Na6MgSeS3 in Pmn21 by r²SCAN -> total magnetic moment 0.00 μB/formula unit
Cs2NaMn3P3 in P4/nmm by r2SCAN+rVV10 -> magnetic moment 0.00 μB/formula unit